Within r2SCAN meta-GGA, the (131) surface of PrNiGe2 [Cmcm] (ending in Ni over Ge) is found to have a perpendicular relaxation of the outermost nickel atoms away from the slab's central plane of -0.47 Å.

IrSc$_6$O$_{12}$ (10$\bar{1}$1) [R$\bar{3}$] (terminated by 2 O, with Sc beneath, from the bulk band edges) was studied in r2SCAN meta-GGA, where its surface ionisation energy equals 6.52 eV.

Within r2SCAN meta-GGA, aluminium oxide (Al$_2$O$_3$) [Pbca] is found to have a ΔH$_f$ of -3.26 eV/atom. When Al2O3 (corundum, R-3c) is measured, the formation enthalpy is -1675.7 kJ/mol (single crystal, 298.15 K, combustion calorimetry).

Within r2SCAN shifted to the HSE06 gap, Sn$_2$TiCa$_2$O$_8$ [C2/m] is found to have a direct absorption onset at α = 1 μm⁻¹ of 4.43 eV, a calculated optical absorption onset relative to E$_g$ of 0.24 eV, a direct absorption onset at α = 10 μm⁻¹ of 4.77 eV, an optical absorption coefficient for vertical transitions at a wavelength of 589 nm of 0.00 per μm and a photovoltaic efficiency limit of a 0.5 μm film from direct optical transitions of 0.0 %.

Within r2SCAN meta-GGA, Ir$_3$Ge$_2$ [Cmcm] is found to have a real part of the dielectric function at 633 nm of 10 and an imaginary dielectric function ε$_2$(633 nm) of 20.

Within PET-OMat-S (machine-learned potential), CdPb$_3$SSe$_3$ [P4mm] (+1% biaxial strain in (001), no Poisson relaxation) is found to have a total energy per atom referenced to zero strain of 2.144 meV per atom and an average in-plane stress (tensile positive) of 1.197 GPa.

face-centered cubic Au (111)/InSe (0001) [P$\bar{6}$m2], fit 2 was studied in r2SCAN+rVV10 with HSE06 band edges (remark: this method failed a lab check: a barrier's change between two metals on one substrate), where its barrier height Φ$_{Bn}$ equals -0.0264 eV and its barrier height Φ$_{Bp}$ equals 1.13 eV.

$\mathrm{V_{O}}$ migration in wolframite-type magnesium wolframate [P2/c] (ion charge: -2, path: the easiest that leads in all three directions) was studied in r2SCAN on a learned potential's paths, where its activation energy for migration in all three dimensions equals 2.72 eV.